Simulation summary

According to DFT-PBEsol, Li3 P1 Te4 (P4̄3m, cubic) has a harmonic average of the effective mass of holes over crystal directions of 1.347 m_e, a G_H of 2.64 GPa, a Young's modulus (Voigt–Reuss–Hill average) of 6.99 GPa, a C11 of 13.61 GPa and a C12 of 3.05 GPa.
At the r2SCAN+U level, Cd2 Co1 Np1 O6 (P2₁/c, monoclinic) shows a volume per atom of 12.3 Å³ per atom.